Computed values

## Mn<sub>4</sub>O(PO<sub>4</sub>)<sub>2</sub> (P2<sub>1</sub>/c, monoclinic)
r²SCAN+U results
formation energy relative to the convex hull: 0.0 meV atom⁻¹
D<sub>calc</sub>: 3.97 g cm⁻³

## Hf<sub>4</sub>InC<sub>2</sub>Se (P-6m2, hexagonal)
DFT-r2SCAN results
abs. cross section per particle volume (small sphere in water, 400–700 nm): 17 μm²/μm³
abs. cross section per particle volume (small sphere in water, 700–1350 nm): 5.6 μm²/μm³

## Nb-Ir-Cu compound Nb<sub>2</sub>Ir<sub>9</sub>Cu (P4/mmm, tetragonal)
DFT-r2SCAN results
orbital-resolved DOS at E<sub>F</sub> for Nb 4d (eV⁻¹ per Nb atom): 0.36
orbital-resolved DOS at E<sub>F</sub> for Ir 5d (eV⁻¹ per Ir atom): 0.72
orbital-resolved DOS at E<sub>F</sub> for Cu 3d (eV⁻¹ per Cu atom): 0.41

## TeSe<sub>2</sub> (R-3m, rhombohedral), Te self-interstitial
r²SCAN+rVV10 with HSE06 band edges results
remark: further charges may be stable
E(+4/+3) - E<sub>VBM</sub>: 0.39 eV
E<sub>CBM</sub> - E(+4/+3): 0.02 eV
E(+3/+2) - E<sub>VBM</sub>: 0.40 eV
E<sub>CBM</sub> - E(+3/+2): 0.01 eV
E(+2/+1) - E<sub>VBM</sub>: 0.40 eV
E<sub>CBM</sub> - E(+2/+1): 0.00 eV